tetragonal Bi₂InCa (No. 123) by r2SCAN+rVV10 -> first-neighbor distance r(Ca–Bi) 3.41 Å, first-neighbor distance r(In–Bi) 3.41 Å
trigonal Pb₂KRbSb₂ (No. 156) by r2SCAN+rVV10 -> DOS effective mass md* of the conduction band 0.99 m0, conduction-band effective DOS at 300 K 2.5e+19 per cm³, energy difference between the first and second conduction bands 0.07 eV, effective mass of a hole (m*h) 0.36 m0, hole DOS mass mdh 1.2 m0, 300 K effective density of valence-band states NV 3.2e+19 per cm³
interface of ZnTe0.9375Se0.0625 with Ga0.25In0.75As (substrate: Ga0.25In0.75As(110)) by HSE06 + SOC -> hole barrier from the first layer into the second layer -0.064 eV, calculated bandgap of the first layer 1.948 eV, calculated bandgap of the second layer 0.421 eV
orthorhombic Nb₂BaXe₅F₂₂ (No. 69) by r2SCAN meta-GGA -> wavenumber of the highest-lying longitudinal polar phonon 670 cm⁻¹
tetragonal BiYO₄ (No. 88) by r2SCAN meta-GGA -> zz component of the O electric-field-gradient tensor in its principal axis system 13.3 ×10²¹ V/m², electric field gradient asymmetry η at the oxygen nucleus 0.07, O NQCC (absolute value) 8.25 MHz, highest nuclear quadrupole resonance frequency of oxygen 2.47 MHz
orthorhombic SiAs₂(010) slab, top layer As, then 2 As by r2SCAN+rVV10 -> E_cleav 21.3 meV Å⁻², average surface stress (fxx + fyy)/2 (positive in tension) -0.1 N/m
hexagonal PbPdCa (No. 189) by r2SCAN meta-GGA -> ε1 at 633 nm 2.5, ε″(633 nm) 24
triclinic La₂Si₂O₇ (No. 1) by r2SCAN meta-GGA (remark: without LO-TO splitting) -> maximum zone-center phonon frequency (no LO-TO splitting) 1002 cm⁻¹